Calculations on a Li substitutional on Mg in Sc2MgSe4 spinel with r2SCAN with HSE06 band edges yield a transition level above valence band (0/-1) of 0.06 eV and a transition level below conduction band (0/-1) of 1.98 eV.
With DD-RSH-CAM, we obtain for a S vacancy in Sc2SeS2 (Immm) (remark: further charges may be stable) a transition level above valence band (+2/+1) of 1.86 eV, a transition level below conduction band (+2/+1) of 0.59 eV, a transition level above valence band (+1/0) of 2.29 eV and a transition level below conduction band (+1/0) of 0.17 eV.